Computed values

When FeCo7 (No. 69) is calculated with r2SCAN, the C44 is 154 GPa, the C55 is 38.2 GPa and the C66 is 152 GPa.
When YTi2Pd8 (No. 12) is calculated with r2SCAN, the DOS at E_F is 0.56 per eV per atom.
When the (10-10) surface of KNbS2 (P63/mmc) (ending in half a plane of KNb over S, from the bulk band edges) is calculated with r2SCAN, the surface IP is 2.58 eV.
We ran PBEsol on GaIn2BP4 (Pm) and found that its frequency of the lowest Γ-point optical mode (negative values denote imaginary frequencies) is 56.89 cm-1.
We ran r2SCAN+U+rVV10 on NiRh2F12 (No. 2) (remark: without LO-TO splitting) and found that its ω_max(Γ) is 715 cm-1.
We ran r2SCAN+rVV10 on NiAs2S4 (Pnma) and found that its largest atom-resolved magnetic moment is 1.35 μ_B, its saturation magnetization is 0.00 T and its E(lowest non-FM order) − E(FM) is -29 meV per magnetic atom.
When non-crystalline Hf0.31Zr0.24Mg0.23Al0.22O1.66 is calculated with r2SCAN+rVV10 (remark: a learned potential made the glass), the mass density (ρ) is 6.05 g cm⁻³.
When Cs8Sb2Te (No. 71) is calculated with r2SCAN+rVV10, the electric field gradient (EFG) V_zz at antimony nuclei is -5.39 ×10²¹ V/m², the η_Q(Sb) is 0.04, the magnitude of the Sb quadrupole coupling constant is 70.8 MHz, the highest pure quadrupole resonance frequency of antimony is 21.2 MHz, the electric field gradient (EFG) V_zz at tellurium nuclei is 8.40 ×10²¹ V/m² and the η_Q(Te) is 0.04.
When Au2HfIn (No. 123) is calculated with r2SCAN, the intensity reflection coefficient at 450 nm is 51 %, the intensity reflection coefficient at 550 nm is 55 %, the intensity reflection coefficient at 633 nm is 58 % and the intensity reflection coefficient at 650 nm is 59 %.
We ran r2SCAN+U on Li2AcUF8 (No. 82) and found that its m_e* is 0.63 mₑ.
When Ag3Po2Cl2 (No. 12) is calculated with r2SCAN+rVV10, the ω_p is 2.83 eV, the v_F,rms is 4.17 ×10⁵ m/s, the ρ_0 × λ is 29.5 ×10⁻¹⁶ Ω m², the minimum unscreened plasma frequency is 1.72 eV, the maximum Drude plasma frequency is 3.85 eV and the ρ × λ (best axis) is 17.9 ×10⁻¹⁶ Ω m².
When C6F4BrNO (No. 4) is calculated with HSE06+D3(BJ), the calculated E_g^dir is 2.547 eV.
We ran PET-MAD-S 1.6 (machine-learned potential) on the (001) LiPoO2Br surface (No. 11) (7.2 Å thick layer) and found that its surface energy γ is 0.74 J/m^2.
When GeO2 (germanium dioxide) (No. 40) is calculated with r2SCAN, the calculated density is 3.543 g cm⁻³, the mean distance to the closest neighbouring atom is 1.746 Å, the cell parameter a is 8.609 Å, the c-axis lattice parameter is 5.081 Å and the avg. NN distance at the Ge site (4 neighbors) is 1.747 Å. Experimentally, GeO2 (tetragonal, P42/mnm) has a density of 6.239 g/cm³ (298 K).
When Ti2Pt3 (No. 12) is calculated with EAM (force field), the atomic volume is 15.8 Å³ per atom.
We ran r2SCAN on MgTe2O5 (Pbcn) and found that its highest polar longitudinal optical phonon frequency is 805 cm-1.
We ran HSE06 on Sc3SiCP2N (No. 6) and found that its calculated energy band gap is 0.00 eV.
When ordered Ga0.75Al0.25P (No. 215) is calculated with r2SCAN, the mean onsite force constant of the gallium atoms is 169 N/m, the mean onsite force constant of the aluminum atoms is 187 N/m and the mean onsite force constant of the phosphorus atoms is 203 N/m.
We ran MS-PBEl on Fe2Co3Ge (No. 164) and found that its density of electronic states g(E) within roughly 0.2 eV on either side of the Fermi level is 0.396 states/eV per atom, its degree of spin polarisation around E_F is -16.21 % and its maximum local spin moment is 3.003 μ_B.
We ran r2SCAN on Tl2CrNpO8 (Cmmm) and found that its ΔE_f is -1.77 eV/atom.
We ran r2SCAN+D3(BJ) on LiSbO2 (No. 129) and found that its calculated energy band gap is 1.41 eV.
When Ca2AgAl4Si3 (No. 115) is calculated with r2SCAN, the ω_p is 4.64 eV, the v_F,rms is 6.01 ×10⁵ m/s, the ρ_0 × λ is 16.1 ×10⁻¹⁶ Ω m², the minimum unscreened plasma frequency is 1.82 eV, the maximum Drude plasma frequency is 5.53 eV and the ρ × λ (best axis) is 11.8 ×10⁻¹⁶ Ω m².
We ran SevenNet-l3i5 (machine-learned potential) on Sc6O (P-31m) (-2.4% biaxial strain in the (0001) plane) and found that its atomic volume is 19.9 Å³ per atom.
We ran r2SCAN+U on orthorhombic tungsten dioxide (No. 62) (temperature: 300, grain: 50) and found that its largest principal value of the r2SCAN+U BTE lattice thermal conductivity tensor at 300 K is 33.01 W m⁻¹ K⁻¹, its r2SCAN+U BTE mean phonon thermal conductivity at 300 K neglecting phonon-isotope scattering is 28.10 W m⁻¹ K⁻¹, its 4-phonon to total scattering rate ratio τ_4ph⁻¹/τ_tot⁻¹ for heat-carrying modes (phonon BTE, r2SCAN+U, 300 K) is 1.5 %, its Λ_50 (r2SCAN+U phonon BTE, 300 K) is 151.7 nm, its lattice thermal conductivity along the a axis at 300 K from the Boltzmann transport equation with r2SCAN+U is 33.01 W m⁻¹ K⁻¹ and its b-axis κ_L at 300 K from the phonon BTE with r2SCAN+U is 29.30 W m⁻¹ K⁻¹.